Simulation summary

- barium yttrium zirconium oxide Ba2YZrO6 (Fm-3m): DFT-r2SCAN Ba 5p orbital occupancy per atom 5.9, centre of gravity of the occupied Ba 5p states with respect to the Fermi energy -10.87 eV, Y 4d orbital occupancy per atom 1.3, centre of gravity of the occupied Y 4d states with respect to the Fermi energy -2.05 eV, Zr 4d orbital occupancy per atom 1.8, centre of gravity of the occupied Zr 4d states with respect to the Fermi energy -2.44 eV
- ScZr3Rh12 intermetallic (P4/mmm): DFT-r2SCAN L* 80, a* 12, color parameter b* 3, CIELAB chroma 12
- magnesium titanium rhodium boride Mg2TiRh5B2 (P4/mbm): DFT-r2SCAN K_0 201 GPa
- amorphous ZrSiO4, Ge on Si's site, mean over sites: DFT-HSE06 (remark: this method failed its lab check; a learned potential made the glass) effective Hubbard correlation energy U of the defect in the -1 charge state -1.70 eV
- W3MoS2Se6 (P3m1), +1.5% biaxial strain in (0001), no Poisson relaxation: r²SCAN+D3(BJ) lowest zone-center optical phonon frequency (negative if imaginary) 15.59 cm^-1
- rubidium terbium sulfide RbTbS2 (R-3m): r²SCAN+rVV10 largest phonon frequency in the Brillouin zone 295 cm^-1, highest LO phonon frequency at Γ 295 cm^-1, mean phonon frequency 159 cm^-1, Debye characteristic temperature from the first moment of the phonon spectrum 305 K, largest phonon DOS gap 30 cm^-1, zero-point energy 29.6 meV atom⁻¹
- CaAu2Sn intermetallic (Fm-3m): DFT-r2SCAN calculated bandgap energy 0.00 eV
- sapphire (Al2O3), nitrogen incorporated on the oxygen sublattice adjacent to silicon incorporated on the aluminum sublattice: DFT-HSE06 pairing energy (N_{O}^{2+} + Si_{Al}^{1+} ⇌ (N_{O}–Si_{Al})^{3+}, energy cost of separating the pair) -0.56 eV, pairing energy (N_{O}^{1+} + Si_{Al}^{1+} ⇌ (N_{O}–Si_{Al})^{2+}, energy cost of separating the pair) -0.07 eV, pairing energy (N_{O}^{0} + Si_{Al}^{1+} ⇌ (N_{O}–Si_{Al})^{1+}, energy cost of separating the pair) 0.39 eV, pairing energy (N_{O}^{1-} + Si_{Al}^{1+} ⇌ (N_{O}–Si_{Al})^{0}, energy cost of separating the pair) 1.08 eV, pairing energy (N_{O}^{1-} + Si_{Al}^{1-} ⇌ (N_{O}–Si_{Al})^{2-}, energy cost of separating the pair) 0.60 eV
- ErAgUS4 (Imma): r²SCAN+rVV10 mean atomic volume 24.8 Å3/atom
- cesium thallium vanadium oxide Cs3TlV2O8 (P-3m1): DFT-r2SCAN E(VB) − E(VB−1) 0.00 eV
- AuGeSb (F-43m), +2% [110] uniaxial strain: DFT-PBEsol mean atomic volume 23.0 Å3/atom
- Ti2SiGeO8 (Pmma), using the Sn2SiGeO8 cell parameters: DFT-r2SCAN electron effective mass m* 0.73 mₑ
- ZrGeAs (P4/nmm): DFT-r2SCAN ε_2^inter(3 eV) 19, ε_2^inter(5 eV) 16
- Ba4BiAsO8 (Cmmm), -1.5% uniaxial strain along [100]: HISS+SOC calculated bandgap energy 3.05 eV
- hafnium zirconium gallium antimonide HfZr5GaSb2 (Amm2), ε_biax = -1% in the (001) plane: DFT-r2SCAN longest Hf–neighbour distance in the first coordination sphere 3.343 Å, perpendicular strain ε_⊥ along the (001) normal 0.741 %
- MgAuZn intermetallic (P6_3/mmc): DFT-r2SCAN ε_2^inter(0.5 eV) 70, ε_2^inter(0.75 eV) 69, ε_2^inter(1 eV) 34, ε_2^inter(1.25 eV) 23, ε_2^inter(1.5 eV) 15, ε_2^inter(2 eV) 8.7